SevenNet-l3i5 (machine-learned potential) run on anti-CdI2-type dititanium oxide (P3̄m1) finished: unit-cell volume = 36.99 Å³, number of atoms in the cell = 3
DFT (PBEsol) run on tantalum monosulfide (P6̄m2) finished: unit-cell volume (2 atoms) = 30.06 Å³
DFT (PBEsol) run on δ′-NbN (P63/mmc) finished: unit-cell volume (4 atoms) = 41.70 Å³, volume per atom = 10.42 Å³
PET-OMat-S (machine-learned potential) run on Co₂Ni₂Cu₃ (Imm2) finished: unit-cell volume = 157.0 Å³, number of atoms in the cell = 14
MACE-MPA-0+D3(BJ) (machine-learned potential) run on Mg₂Cd₂Te₃S (Cm) finished: unit-cell volume (16 atoms) = 501.7 Å³
DFT (PBE) run on Ga₃Al₂Sb₅ (R3m) finished: unit-cell volume (hexagonal axes) = 903.3 Å³, number of atoms in the cell = 30, volume per atom = 30.11 Å³
PET-OMat-S (machine-learned potential) run on Ta3Ru2Al (P4/mmm) finished: unit-cell volume = 98.63 Å³, number of formula units Z = 1
DFT (PBEsol) run on Sc4InN5 (Immm) finished: unit-cell volume = 228.7 Å³, number of formula units Z = 2, volume per atom = 11.43 Å³